First-principles data

cadmoselite (cadmium(II) selenide) by PET-OMAD-S (machine-learned potential) -> volume of the unit cell 112.6 Å³, number of formula units Z 2, volume per atom 28.16 Å³
ScMnCo4Al2 (I41/amd) by r2SCAN -> volume of the unit cell (32 atoms) 396.5 Å³
cubic Cr5 Mg1 Se8 (F-43m) by r2SCAN -> volume of the unit cell 1213 Å³, number of atoms in the cell 56, volume per atom 21.66 Å³
CaTi2O4 (Cmcm) by r2SCAN -> volume of the unit cell 301.2 Å³, number of formula units Z 4
tetragonal Mn1 Sb2 Th1 (P4/nmm) by r2SCAN -> volume of the unit cell 202.2 Å³, number of formula units Z 2, volume per atom 25.27 Å³
rhombohedral Ca3 Ni1 O6 Tc1 (R-3c) by r2SCAN -> volume of the unit cell (hexagonal axes, 66 atoms) 800.6 Å³, volume per atom 12.13 Å³
tetragonal Al2 Nb1 Ru1 (I-4m2) by PBE -> volume of the unit cell (8 atoms) 123.8 Å³, volume per atom 15.47 Å³
rhombohedral Li2 Mn3 O4 (R-3m) by r2SCAN -> volume of the unit cell (hexagonal axes, Z = 3) 264.9 Å³
tetragonal Fe5 Ir1 Ni2 (I4/mmm) by r2SCAN -> volume of the unit cell 194.9 Å³, number of atoms in the cell 16
orthorhombic As1 Cu1 Te1 (Pnma) by r2SCAN -> volume of the unit cell 296.5 Å³, number of formula units Z 4
tetragonal Au1 Bi1 Pd5 (P4/mmm) by SCAN -> volume of the unit cell (Z = 1) 122.2 Å³
orthorhombic O3 Pd1 Sr2 (Immm) by rev-vdW-DF2 -> volume of the unit cell (12 atoms) 182.9 Å³
cubic Au1 Bi1 Sn1 (F-43m) by SCAN -> volume of the unit cell (Z = 4) 318.9 Å³
CmBN2 (R-3c) by r2SCAN -> volume of the unit cell (hexagonal axes, 72 atoms) 858.2 Å³
B2 ruthenium monoaluminide (Pm-3m) by LAK -> volume of the unit cell (Z = 1) 27.29 Å³
In3Al2P3As2 (Imm2) by PET-MAD-S 1.6 (machine-learned potential) -> volume of the unit cell 490.4 Å³, number of formula units Z 2